Calculated properties

Calculations on C10H11N3O2S [Cc] with r2SCAN+rVV10 yield an electron mass (at 9° from c) of 3.0 m_e, an electron mass (along b) of 4.2 m_e and an electron mass (at 9° from the normal to the bc plane) of 9.3 m_e.

Calculations on PtSe2Br6 [P-1] with r2SCAN+rVV10 yield an electron mass (at 8° from [1−10]) of 0.22 m_e, an electron mass (at 10° from the normal to the ab plane) of 1.1 m_e and an electron mass (at 10° from [110]) of 7.5 m_e.

With r2SCAN+rVV10, we obtain for Mg2Te3 [C2/c] an electron mass (along b) of 0.22 m_e, an electron mass (at 3° from [101]) of 0.25 m_e and an electron mass (at 19° from [10−1]) of 0.77 m_e.

With r2SCAN+rVV10, we obtain for NpNa2K2S4 [C2/m] an electron mass (along b) of 3.5 m_e and an electron mass (at 13° from [101]) of 35 m_e.

Calculations on 6H-perovskite Ru2CeBa3O9 with r²SCAN yield an electron mass (in the ab plane) of 5.2 m_e.

With r2SCAN+U+rVV10, we obtain for CoMgKCl5 [C2/c] an electron mass (along c) of 36 m_e.

With r2SCAN+rVV10, we obtain for CuPO3F·2H2O [P21/c] an electron mass (along c) of 15 m_e and an electron mass (along b) of 22 m_e.

Calculations on ZrCaGeO5 [C2/c] with r²SCAN yield an electron mass (along b) of 0.50 m_e, an electron mass (at 5° from [101]) of 0.56 m_e and an electron mass (at 10° from [10−1]) of 0.67 m_e.

With r2SCAN+rVV10, we obtain for YCuMnTe3 [Cmcm] an electron mass (along a) of 0.21 m_e, an electron mass (along c) of 3.3 m_e and an electron mass (along b) of 5.1 m_e.

With r2SCAN+rVV10, we obtain for ZrNBr [R-3m] an electron mass (in the ab plane) of 0.54 m_e.

With r²SCAN, we obtain for InLiAs [P-3m1] an electron mass (in the ab plane) of 0.096 m_e and an electron mass (along c) of 0.045 m_e.

With r2SCAN+U, we obtain for PaAlMnO5 [C2/c] an electron mass (at 7° from c) of 44 m_e.